Simulation summary

Calculations on iron aluminum germanide (Fe6Al5Ge) (space group P2/m) with r²SCAN yield a density of 5.85 g/cm³.
Calculations on LaNdAcMnPO3Te (space group P4/nmm) with HSE06 yield a density of 6.81 g/cm³ and an energy above competing phases of 7 meV/atom.
Calculations on Ga3La3Lu2O12 garnet with r²SCAN yield a density of 6.99 g/cm³, an energy above competing phases of -26 meV/atom and a cohesive energy of 6.37 eV/atom.
With r2SCAN+rVV10, we obtain for Nb6.1Ti3.8Ta1.9Te20.2O68 glass (remark: a learned potential made the glass) a density of 5.31 g/cm³.
With r2SCAN+rVV10, we obtain for potassium sodium sulfide (KNaS) (space group Pnma) a density of 2.13 g/cm³, an energy above competing phases of -39 meV/atom and a cohesive energy of 3.02 eV/atom.
Calculations on Zn20.6Mg12.5Hf9.4In2.2O55.3 glass with r2SCAN+rVV10 (remark: a learned potential made the glass) yield a density of 6.05 g/cm³.
With r²SCAN, we obtain for B2N4Sr3 (space group Pm-3m) a density of 3.81 g/cm³, an energy above competing phases of 7 meV/atom and a cohesive energy of 5.38 eV/atom. In experiments on B2N4Sr3 (α, cubic, Im-3m), the density is 3.8 g/cm³ (calculated from X-ray cell).
Calculations on Hf21.4La11.8Sc2.5O64.3 glass with r2SCAN+rVV10 (remark: a learned potential made the glass) yield a density of 7.844 g/cm³, a Young's modulus of 117.264 GPa, a mean coordination of the cations of 6.384, a mean bond length of 2.240 Å and a formation energy of -3.752 eV/atom.